| formula | space group | system | method | result |
|---|---|---|---|---|
| Ga₃Ca₂Ba₂ | C2/m, no. 12 | - | r2SCAN | magnetic polarization J 0.016 T; P(EF) 11 % |
| Cd₂LuSbO₆ | R3, no. 146 | - | r2SCAN | E_hull 0.0 meV per atom; cohesive energy per atom 4.69 eV/atom; mass density 7.98 g cm⁻³; formation energy per atom including spin-orbit coupling -2.078 eV/atom |
| Pt₅MgSc₆ | Immm, no. 71 | - | r2SCAN | ε2^inter(0.5 eV) 109; ε2^inter(0.75 eV) 66; ε2^inter(1 eV) 33; ε2^inter(1.25 eV) 20; ε2^inter(1.5 eV) 11; ε2^inter(2 eV) 8.2 |
| ordered Ga₀.₅Al₀.₅F₃ | R3̄, no. 148 | Ti incorporated on the Al sublattice | r2SCAN with HSE06 band edges | spectral width of the emission at room temperature (h⁺ capture, initial q = 0) 0.85 eV |
| Zr₆MgSb₂ | P6̄2m, no. 189 | - | r2SCAN | DOS at the Fermi level (SOC included) 0.63 per eV per atom |
| P-6m2 MoP(0001) on Fm-3m CoSi2(111) | - | - | r2SCAN+rVV10 | interface separation energy 4.61 J/m²; shortest interatomic distance across the interface 2.37 Å; contact potential difference -1.01 eV |
| Ag2ZnSnTe4 | I-4 | - | r2SCAN+rVV10 | elastic constant C16 0.4 GPa |
| BiCdNa | P4/nmm, no. 129 | - | r2SCAN+rVV10 | bulk modulus 28 GPa |